DFT results

| Crystal | Space group | Functional | Result |
|---|---|---|---|
| Li2 Nb1 S4 V1 | P-6m2 | r²SCAN+SOC | V orbital moment for magnetization along the c axis -0.015 μB; V orbital moment for magnetization along [120] -0.014 μB |
| Co2 Fe1 La2 | Immm | r²SCAN+SOC | orbital magnetic moment of cobalt with spins along the a axis 0.056 μB |
| Fe2 Ir1 Ti1 | F-43m | r²SCAN+SOC | orbital magnetic moment of titanium with spins along the a axis -0.032 μB; orbital magnetic moment of iridium with spins along the a axis 0.067 μB |
| TiNb2Sn | P42/mmc | r²SCAN+SOC | Nb orbital moment for magnetization along the c axis -0.003 μB; orbital magnetic moment of niobium with spins along the a axis -0.001 μB |
| HgCr2Se4 | Fd-3m | r²SCAN+SOC | orbital magnetic moment of chromium with spins along the a axis -0.008 μB; orbital magnetic moment of selenium with spins along the a axis 0.002 μB |
| Cu1 Ga2 Ni1 Rh4 | P4/mmm | r²SCAN+SOC | Ni orbital moment for magnetization along the c axis 0.078 μB; Cu orbital moment for magnetization along the c axis -0.003 μB; orbital magnetic moment of nickel with spins along the a axis 0.083 μB; orbital magnetic moment of copper with spins along the a axis 0.001 μB |
| Ba1 Co1 Ge1 | P4/nmm | r²SCAN+SOC | Co orbital moment for magnetization along [1 −1 0] 0.082 μB; Co orbital moment for magnetization along [110] 0.072 μB |
| MnCoGe4 | I4/m | r²SCAN+SOC | Co orbital moment for magnetization along the c axis 0.021 μB; orbital magnetic moment of cobalt with spins along the a axis 0.035 μB |
| Fe1 Mo2 | I4/mcm | r²SCAN+SOC | Fe orbital moment for magnetization along the c axis 0.049 μB |
| Cr1 Mg1 O7 P2 | P-1 | r²SCAN+SOC | m_orb(Cr) for M ∥ [−0.03 −0.49 1] -0.033 μB |
| Co1 Ga1 Ni1 Sc1 | F-43m | r²SCAN+SOC | Co orbital moment for magnetization along the c axis 0.048 μB; Ni orbital moment for magnetization along the c axis 0.018 μB; orbital magnetic moment of cobalt with spins along the a axis 0.050 μB; orbital magnetic moment of nickel with spins along the a axis 0.008 μB |
| cubic CsFeO2 | - | r²SCAN+SOC | orbital magnetic moment of iron with spins along the a axis 0.011 μB |
| CoNi12Ge3 | P4/mmm | r²SCAN+SOC | Co orbital moment for magnetization along the c axis 0.075 μB; orbital magnetic moment of cobalt with spins along the a axis 0.080 μB |
| Ni1 Rh6 W1 | C2/m | r²SCAN+SOC | orbital magnetic moment of tungsten with spins along the b axis -0.003 μB |
| Al3 Co4 Ta1 | I4/mmm | r²SCAN+SOC | orbital magnetic moment of cobalt with spins along the a axis 0.020 μB |
| Cr1 Ga1 Mn1 V1 | F-43m | r²SCAN+SOC | orbital magnetic moment of vanadium with spins along the a axis -0.016 μB; orbital magnetic moment of chromium with spins along the a axis -0.009 μB; orbital magnetic moment of manganese with spins along the a axis 0.012 μB |
| Cr2 N1 Rh1 | R3m | r²SCAN+SOC | orbital magnetic moment of rhodium with spins along the b axis 0.010 μB |
| Cr1 Ir1 La1 O6 | P-31c | r²SCAN+SOC | Cr orbital moment for magnetization along the c axis -0.085 μB; Cr orbital moment for magnetization along [1 −1 0] -0.050 μB |
| Cr3 Mn1 Nb2 | R-3m | r²SCAN+SOC | Nb orbital moment for magnetization along [110] 0.002 μB; Cr orbital moment for magnetization along [110] -0.018 μB |
| Cr1 Mn2 Rh1 | P4/mmm | r²SCAN+SOC | Cr orbital moment for magnetization along the c axis -0.021 μB |
| Cr1 Rh1 Ti1 Zn1 | F-43m | r²SCAN+SOC | orbital magnetic moment of titanium with spins along the a axis -0.010 μB; orbital magnetic moment of chromium with spins along the a axis -0.006 μB |
| C1 Cr1 Ga1 Ti1 | P-6m2 | r²SCAN+SOC | Ti orbital moment for magnetization along the c axis -0.002 μB; orbital magnetic moment of titanium with spins along the a axis -0.002 μB; orbital magnetic moment of chromium with spins along the a axis -0.014 μB |
| Cr3 Si3 V2 | Ibam | r²SCAN+SOC | orbital magnetic moment of vanadium with spins along the b axis -0.005 μB; orbital magnetic moment of vanadium with spins along the a axis -0.006 μB |
| AgGaCr4Se8 | F-43m | r²SCAN+SOC | orbital magnetic moment of silver with spins along the a axis 0.004 μB; orbital magnetic moment of chromium with spins along the a axis -0.005 μB |